K3Sc2US6 (C2/m) / r²SCAN / electron density of states mass: 1.5 m_e / effective density of conduction states at 300 K: 4.6e+19 per cm³ / distance to the next conduction band of its spin: 0.13 eV / hole mass: 16 m_e / hole density of states mass: 14 m_e / effective density of valence states at 300 K: 1.3e+21 per cm³
trigonal HfZr3As4 (P3m1) / r²SCAN / shear modulus: 71.1 GPa / Young's modulus: 180 GPa / Poisson ratio: 0.27 / density: 7.68 g/cm³ / hydrostatic bulk modulus: 128 GPa / universal anisotropy index: 0.88
triclinic Mn5Fe4O12 (P-1) / r2SCAN+U / net moment: 0.14 μB/atom
orthorhombic NbIrCo2 (Amm2) / PET-OMat-S (machine-learned potential) / volume: 13.3 Å³/atom
orthorhombic Hf2CuSi4 (Cmcm), (041) slab / r2SCAN+rVV10 / work function: 4.92 eV
Sn2Si6C7Ge (Cm), neutral Ge-on-Sn antisite (site 1 of 2), 32-atom cell, from the pure elements / PBEsol / defect formation energy: -1.04 eV
Sc2V4Ga3N3 (C2/c) / r²SCAN / electrons per atom (filled shells, Sc 3d): 1.7 / band centre from the Fermi level (filled shells, Sc 3d): -2.78 eV / electrons per atom (filled shells, V 3d): 3.7 / band centre from the Fermi level (filled shells, V 3d): -2.33 eV / electrons per atom (filled shells, Ga 4s): 1.1 / band centre from the Fermi level (filled shells, Ga 4s): -7.07 eV
rhombohedral Ag2PbSnBr6 (R-3) / HSE06 / theoretical least direct gap: 2.87 eV / theoretical band gap with spin-orbit coupling: 2.20 eV / theoretical least direct gap with spin-orbit coupling: 2.20 eV
monoclinic Tl2InPaSe4 (P2/m) / r2SCAN+rVV10 / mean Bader basin volume (Tl): 31.0 Å³ / mean Bader basin volume (In): 22.0 Å³ / mean Bader basin volume (Pa): 21.3 Å³ / mean Bader basin volume (Se): 31.8 Å³
orthorhombic Tl2CrO4 (Pnma) / r²SCAN / energy of formation: -1.54 eV/atom; vs experimental value: formation enthalpy -225.8 kcal/mol (298 K)
orthorhombic Ti3SnC (Cmcm) / r²SCAN / field gradient Vzz (Sn): 20.4 ×10²¹ V/m² / field gradient's asymmetry (Sn): 0.44 / field gradient Vzz (C): 0.35 ×10²¹ V/m² / field gradient's asymmetry (C): 0.12
2H-WSe2 (P6_3/mmc) / r2SCAN with spin–orbit coupling (remark: The undoped crystal's own electrons and holes change the coefficient by 10 μV/K or more up to 10¹⁸ per cm³ at 900 K, and the second set's often at heavier doping and lower temperature too. Those values hang on the gap, and on giving electrons and holes the same relaxation time. r2SCAN usually makes a gap too narrow. HSE06 gives these bands a gap of 1.40 eV) / undoped Seebeck coefficient (a, 600 K): -126 μV/K / undoped Seebeck coefficient (a, 900 K): -66 μV/K / undoped Seebeck coefficient (c, 600 K): -316 μV/K / undoped Seebeck coefficient (c, 900 K): -222 μV/K
monoclinic C14H15BrN2O (P2_1) / r2SCAN+rVV10 / distance to the next valence band: 0.00 eV
trigonal Co7Al2 (P-3m1), collinear AFM, moments changing sign from one (11-20) plane to the next / PBEsol / volume: 10.5 Å³/atom
1T-SnSe2 (P-3m1) / r²SCAN / energy of formation: -0.43 eV/atom; vs experimental value: formation enthalpy -124.7 kJ/mol, or -0.4308 eV/atom (298 K)
La9In4 (I4/m) / r²SCAN / theoretical band gap: 0.00 eV